Computed values

Ca3Te2Se (Immm); SevenNet-l3i5 (machine-learned potential); conventional cell volume 366.8 Å³; number of formula units Z 2; volume per atom 30.57 Å³
GaAlSb2 (#160); DFT (r2SCAN); cell volume (hexagonal axes) 699.8 Å³; number of formula units Z 6; volume per atom 29.16 Å³
TiMn3Fe3P4 (P-6m2); DFT (r2SCAN); cell volume 133.9 Å³; number of atoms in the cell 11; volume per atom 12.17 Å³
W24N47Cl (#1); DFT (r2SCAN); unit cell volume (Z = 1) 1467 Å³